Simulation summary

We ran r²SCAN+rVV10 on Hf3PSe3 [Pm-3m] and found that its ρ_calc is 9.07 g/cm3, its decomposition energy (negative if stable) is 179 meV/atom, its cohesive energy per atom is 5.85 eV/atom and its D(EF) is 0.38 per eV per atom. When ZrSnO4 [I-4m2] is calculated with DFT-r2SCAN, the ⟨ħω_LO⟩ is 82 meV.